Simulation summary

Compound, Space group, Method, Result
Ta₆OsSi₂, I4/mcm, PBE, unit-cell volume 605.9 Å³; number of formula units Z 4
LiCu₂Si, Fm3̄m, r2SCAN, volume of the unit cell 185.4 Å³; number of formula units Z 4